First-principles data

| compound | space group | theory | result |
|---|---|---|---|
| CaN2Ti | P4/nmm | a calculation of effective masses (r²SCAN on HSE06's structure, without spin-orbit coupling) | hole mass in the heaviest direction 1.77 mₑ; holes' distance to the next band at their edge 0.00 eV; electrons' least distance to the next band, among the states near their edge 1.67 eV; holes' least distance to the next band, among the states near their edge 0.00 eV; mean mass of the heavier carrier in r2SCAN 0.59 mₑ |
| antimony selenoiodide | Pnma | r²SCAN+rVV10 | hole mass in the heaviest direction 1.57 mₑ; holes' distance to the next band at their edge 0.09 eV; electrons' least distance to the next band, among the states near their edge 0.00 eV; holes' least distance to the next band, among the states near their edge 0.00 eV |
| cesium tin chloride | R-3c | r²SCAN+rVV10 | hole mass in the heaviest direction 0.13 mₑ; holes' distance to the next band at their edge 3.00 eV; electrons' least distance to the next band, among the states near their edge 0.06 eV; holes' least distance to the next band, among the states near their edge 3.00 eV; greatest mass of either carrier in any direction 0.48 mₑ |
| SrHfSeS2 | Pnma | r²SCAN+rVV10 | hole mass in the heaviest direction 4.44 mₑ; holes' distance to the next band at their edge 0.10 eV; electrons' least distance to the next band, among the states near their edge 0.08 eV; holes' least distance to the next band, among the states near their edge 0.00 eV; distance from the electrons' edge to the other spin's 0.00 eV; distance from the holes' edge to the other spin's 0.00 eV |
| CaO6SrTe2 | P21/c | r2SCAN | hole mass in the heaviest direction 23.77 mₑ; holes' least distance to the next band, among the states near their edge 0.11 eV; mean mass of the heavier carrier 1.79 mₑ; ratio of the heavier carrier's mean mass to the lighter one's 1.06 |
| AsSbTe3 | P-3m1 | r2SCAN | hole mass in the heaviest direction 0.44 mₑ; holes' distance to the next band at their edge 0.68 eV; electrons' least distance to the next band, among the states near their edge 0.17 eV; holes' least distance to the next band, among the states near their edge 0.28 eV; complexity factor of the electrons in r2SCAN 12.1 |
| BaMo2O8Tl2 | R-3m | r2SCAN | hole mass in the heaviest direction 1.91 mₑ; holes' distance to the next band at their edge 0.83 eV; electrons' least distance to the next band, among the states near their edge 0.00 eV; holes' least distance to the next band, among the states near their edge 0.62 eV |
| K2PbSb2Sn | P3m1 | r²SCAN+rVV10 | hole mass in the heaviest direction 0.62 mₑ; holes' distance to the next band at their edge 0.52 eV; electrons' least distance to the next band, among the states near their edge 0.36 eV; holes' least distance to the next band, among the states near their edge 0.34 eV; mean mass of the heavier carrier 0.33 mₑ; contrast between the electrons' and the holes' directions 7.3 |
| WMoSe4 | P-6m2 | r2SCAN | hole mass in the heaviest direction 1.11 mₑ; holes' distance to the next band at their edge 0.84 eV; electrons' least distance to the next band, among the states near their edge 0.32 eV; holes' least distance to the next band, among the states near their edge 0.33 eV; mean mass of the heavier carrier 1.04 mₑ |
| In2MgS2Se2 | R-3m | r²SCAN+rVV10 | hole mass in the heaviest direction 25.93 mₑ; holes' distance to the next band at their edge 0.21 eV; electrons' least distance to the next band, among the states near their edge 1.03 eV; holes' least distance to the next band, among the states near their edge 0.00 eV; distance from the electrons' edge to the other spin's 0.00 eV; distance from the holes' edge to the other spin's 0.00 eV |
| ordered Mg0.5Cd0.5Cl2 | R-3m | r2SCAN | hole mass in the heaviest direction 9.09 mₑ; holes' distance to the next band at their edge 0.00 eV; electrons' least distance to the next band, among the states near their edge 1.77 eV; holes' least distance to the next band, among the states near their edge 0.00 eV; mean hole mass within the layers in r2SCAN 4.22 mₑ |
| B2Ba2CdO6 | C2/m | r2SCAN | hole mass in the heaviest direction 8.87 mₑ; holes' distance to the next band at their edge 0.23 eV; electrons' least distance to the next band, among the states near their edge 1.01 eV; holes' least distance to the next band, among the states near their edge 0.09 eV |